Calculated properties

When GaFeSbO6 in No. 15 is calculated with r²SCAN+U, the conduction-band density-of-states effective mass is 1.7 m_e, the conduction-band effective DOS at 300 K is 5.5e+19 cm^-3, the separation between the lowest conduction band and the next one of the same spin is 0.04 eV, the opposite-spin CB edge relative to the overall CB minimum is 1.96 eV, the hole effective mass is 2.3 m_e and the hole DOS mass mdh is 2.5 m_e. We ran r²SCAN+rVV10 on SrRbAsS4 in No. 11 and found that its conduction-band density-of-states effective mass is 0.97 m_e, its conduction-band effective DOS at 300 K is 2.4e+19 cm^-3, its E_CB2 − E_CB1 is 0.25 eV, its hole effective mass is 1.1 m_e, its hole DOS mass mdh is 3.4 m_e and its effective density of states at the valence band edge at 300 K is 1.6e+20 cm^-3. We ran r²SCAN on RhBaF5 in No. 19 and found that its conduction-band density-of-states effective mass is 5.3 m_e, its conduction-band effective DOS at 300 K is 3e+20 cm^-3, its E_CB2 − E_CB1 is 0.00 eV, its hole effective mass is 47 m_e, its hole DOS mass mdh is 27 m_e and its effective density of states at the valence band edge at 300 K is 3.5e+21 cm^-3. When CsBrF2 in Pnma is calculated with r²SCAN, the conduction-band density-of-states effective mass is 5.1 m_e, the conduction-band effective DOS at 300 K is 2.9e+20 cm^-3, the E_CB2 − E_CB1 is 0.00 eV, the hole effective mass is 18 m_e, the hole DOS mass mdh is 13 m_e and the effective density of states at the valence band edge at 300 K is 1.2e+21 cm^-3. When HgRb2CsH5 in No. 140 is calculated with r²SCAN, the conduction-band density-of-states effective mass is 1.5 m_e, the conduction-band effective DOS at 300 K is 4.6e+19 cm^-3, the E_CB2 − E_CB1 is 0.00 eV, the hole effective mass is 1.1 m_e, the hole DOS mass mdh is 1.1 m_e and the effective density of states at the valence band edge at 300 K is 3.1e+19 cm^-3. When RbBBr3 in No. 58 is calculated with r²SCAN+rVV10, the conduction-band density-of-states effective mass is 1.1 m_e, the conduction-band effective DOS at 300 K is 2.8e+19 cm^-3, the E_CB2 − E_CB1 is 0.00 eV, the hole effective mass is 3.0 m_e, the hole DOS mass mdh is 4.6 m_e and the effective density of states at the valence band edge at 300 K is 2.5e+20 cm^-3. When Cs5As2Cl2 in No. 64 is calculated with r²SCAN+rVV10, the conduction-band density-of-states effective mass is 3.9 m_e, the conduction-band effective DOS at 300 K is 1.9e+20 cm^-3, the separation between the lowest conduction band and the next one of the same spin is 0.00 eV, the hole effective mass is 32 m_e, the hole DOS mass mdh is 13 m_e and the effective density of states at the valence band edge at 300 K is 1.2e+21 cm^-3. When quadruple perovskite Cr4Cu3LaO12 is calculated with r²SCAN+U, the conduction-band density-of-states effective mass is 6.5 m_e, the conduction-band effective DOS at 300 K is 4.2e+20 cm^-3, the separation between the lowest conduction band and the next one of the same spin is 0.00 eV, the hole effective mass is 3.2 m_e, the hole DOS mass mdh is 5.9 m_e and the effective density of states at the valence band edge at 300 K is 3.6e+20 cm^-3. When gamma-NH4Br in P4/nmm is calculated with r²SCAN+rVV10, the conduction-band density-of-states effective mass is 0.34 m_e, the conduction-band effective DOS at 300 K is 5e+18 cm^-3, the E_CB2 − E_CB1 is 1.19 eV, the hole effective mass is 1.9 m_e, the hole DOS mass mdh is 5.1 m_e and the effective density of states at the valence band edge at 300 K is 2.9e+20 cm^-3. We ran r²SCAN on Sn12EuNa10 in No. 217 and found that its conduction-band density-of-states effective mass is 2.7 m_e, its conduction-band effective DOS at 300 K is 1.1e+20 cm^-3, its separation between the lowest conduction band and the next one of the same spin is 0.00 eV, its hole DOS mass mdh is 25 m_e, its effective density of states at the valence band edge at 300 K is 3.2e+21 cm^-3 and its splitting between the top valence band and the next same-spin band is 0.00 eV. When KMg4As3 in R-3m is calculated with r²SCAN+rVV10, the conduction-band density-of-states effective mass is 0.47 m_e, the conduction-band effective DOS at 300 K is 8e+18 cm^-3, the E_CB2 − E_CB1 is 0.89 eV, the hole effective mass is 0.85 m_e, the hole DOS mass mdh is 1.8 m_e and the effective density of states at the valence band edge at 300 K is 5.9e+19 cm^-3. When Cr2FeCuO7 in No. 1 is calculated with r²SCAN+U, the conduction-band density-of-states effective mass is 2.0 m_e, the conduction-band effective DOS at 300 K is 7.2e+19 cm^-3, the separation between the lowest conduction band and the next one of the same spin is 0.38 eV, the opposite-spin CB edge relative to the overall CB minimum is 1.26 eV, the hole effective mass is 2.4 m_e and the hole DOS mass mdh is 1.7 m_e.